- tetragonal FeNi2Ga [P4/mmm]: PBEsol orbital magnetic moment of the most magnetic element 0.088 Bohr magnetons